At the r2SCAN meta-GGA level, RhV$_{2}$C (P6$_{3}$/mmc, #194) shows a logarithmic average phonon frequency ω$_{log}$ in r2SCAN of 26.6 meV, a r2SCAN London penetration depth λ$_{L}$ in the clean limit of 53 nm, a clean-limit coherence length (r2SCAN) of 333 nm, a superconducting gap variation over the Fermi surface (r2SCAN) of 58 % and a r2SCAN product λ⟨ω²⟩ of EPC constant and mean square phonon frequency of 544 meV².
According to r2SCAN meta-GGA, Rh$_{8}$Mo (P-6m2, #187) has a logarithmic average phonon frequency ω$_{log}$ in r2SCAN of 20.5 meV, a r2SCAN London penetration depth λ$_{L}$ in the clean limit of 51 nm, a clean-limit coherence length (r2SCAN) of 326 nm and a r2SCAN product λ⟨ω²⟩ of EPC constant and mean square phonon frequency of 215 meV².
According to r2SCAN meta-GGA, Hf$_{7}$Te$_{2}$S (R-3m, #166) has a logarithmic average phonon frequency ω$_{log}$ in r2SCAN of 6.6 meV, a r2SCAN London penetration depth λ$_{L}$ in the clean limit of 102 nm, a clean-limit coherence length (r2SCAN) of 114 nm, a superconducting gap variation over the Fermi surface (r2SCAN) of 152 % and a λ⟨ω²⟩ of 52 meV².
According to r2SCAN meta-GGA, orthorhombic Dy-Au-In compound DyAuIn2 (No. 63) has a logarithmic average phonon frequency ω$_{log}$ in r2SCAN of 7.5 meV, a r2SCAN London penetration depth λ$_{L}$ in the clean limit of 61 nm, a clean-limit coherence length (r2SCAN) of 1836 nm, a r2SCAN product λ⟨ω²⟩ of EPC constant and mean square phonon frequency of 44 meV² and a defect-free depairing current density j$_{dp}$ of 1.5 MA/cm².